Simulation summary

monoclinic ZrO2 (11-1) grown on monoclinic HfO2 (11-1) was studied in r2SCAN+rVV10 with HSE06 band edges, where its valence offset (film less substrate) equals -0.201 eV and its conduction offset (film less substrate) equals -0.665 eV.
Within r²SCAN, ordered Hf0.25Zr0.75Al2 (R3m, #160) is found to have a plasma frequency of 1.67 eV, a rms Fermi velocity of 3.30 ×10⁵ m/s, a resistivity times mean free path of 66.7 ×10⁻¹⁶ Ω m², a lowest plasma frequency of 1.66 eV, a highest plasma frequency of 1.67 eV and a resistivity times mean free path along best axis of 66.6 ×10⁻¹⁶ Ω m².
Within PET-OMat-S (machine-learned potential), Au3Ni4 (I4/mmm, #139) (remark: without LO-TO splitting) is found to have a top optical phonon of 238 cm⁻¹.
The (1 1 2) face of VHfGe (I4/mmm, #139) was studied in PBEsol, where its work function equals 4.36 eV.
Mn3TeO8 (P1, #1) was studied in r2SCAN+U, where its hole mass (at 20° from c) equals 1.2 m_e and its hole mass (at 17° from [11−1]) equals 2.9 m_e.
NbSeSBr2 (P-1, #2) was studied in HSE06, where its calculated least direct gap equals 2.34 eV and its calculated band gap with spin-orbit coupling equals 2.27 eV.
Within r²SCAN, As_Sb in LaMg8Sb6 (R-3, #148) (on 1 of 12 sublattice sites) is found to have a substitution energy of -0.49 eV.
Within HSE06, the (1 1 0) face of GaZn2Ti3 (P4/mmm, #123) (4.0 Å thick layer) (remark: doubtful: it includes the strain energy of another functional's geometry) is found to have a surface energy of 1.76 J/m².